r2SCAN+rVV10 run on Pb2Rh3S2 in R-3m finished: net transport spin polarization along the majority-spin direction = 0.00 %, root-mean-square Fermi speed ⟨v_F²⟩^(1/2) = 3.42 10⁵ m/s, lowest Drude plasma frequency in any crystal direction = 2.79 eV, resistivity × mean free path (ρλ) = 22.1 10⁻¹⁶ Ω m², resistivity–mean free path product along the most favorable axis = 21.1 10⁻¹⁶ Ω m², product of bulk resistivity and mean free path along the least favourable axis = 24.4 10⁻¹⁶ Ω m²
DFT (r2SCAN) run on Ba2Ga3InPd4 in P-4m2 finished: PDOS(E_F) of barium 5d orbitals per eV per atom of Ba = 0.53, PDOS(E_F) of palladium 4d orbitals per eV per atom of Pd = 0.24, PDOS(E_F) of indium 5s orbitals per eV per atom of In = 0.067, PDOS(E_F) of indium 5p orbitals per eV per atom of In = 0.75, PDOS(E_F) of gallium 4s orbitals per eV per atom of Ga = 0.076, PDOS(E_F) of gallium 4p orbitals per eV per atom of Ga = 0.62
r2SCAN+U+rVV10 shifted to the HSE06 gap run on Fe7Sb10O18Br8 in P-1 finished: calculated energy difference ΔE (absorption onset minus band gap) = 0.70 eV, direct optical absorption onset E_onset at 10 μm⁻¹ = 4.09 eV, α_dir(589 nm) = 0.00 per μm, photovoltaic efficiency limit of a 0.5 μm film from direct optical transitions = 3.7 %
hybrid DFT (HSE06) run on CHf8N5 in P1, P atom occupying a N lattice site (PN) (site 4 of 5), 1 in 10 (remark: doubtful: the cells may differ in a second way, such as a distortion that only some of them made, so their differences needn't come from the stated change) finished: D(E) averaged from about 0.4 eV below to about 0.4 eV above E_F = 0.362 states/eV per atom
DFT (r2SCAN) run on InGaZnO4 in P2/m, Si on Ga's site next to a vacancy of In, an ordered alloy (remark: Si_Ga–v_In can rearrange into a lower defect) finished: trap level E_t − E_v (−1/−2) = 0.45 eV
PET-OMAD-S (machine-learned potential) run on Mo3Nb2Ru4 in P-3m1 finished: Voigt–Reuss–Hill shear modulus = 59.65 GPa, Young's modulus (Voigt–Reuss–Hill average) = 165.5 GPa, elastic stiffness coefficient c11 = 349.9 GPa, elastic stiffness coefficient c12 = 215.2 GPa, elastic stiffness coefficient c13 = 179.6 GPa, elastic stiffness coefficient c33 = 348.4 GPa
r2SCAN+rVV10 run on Cs3Dy2ScTe6 in C2/m finished: hole eff. mass (a direction) = 0.36 m0, m_h* along b = 0.36 m0, m_h* (⊥ ab plane) = 2.9 m0
r2SCAN with spin–orbit coupling run on Be2F5Tl in C2/c, electron carriers finished: Seebeck coefficient at 600 K and a carrier concentration of 1e+18 cm⁻³ = -564 uV/K, Seebeck coefficient at 600 K and a carrier concentration of 1e+19 cm⁻³ = -366 uV/K, Seebeck coefficient at 600 K and a carrier concentration of 1e+20 cm⁻³ = -179 uV/K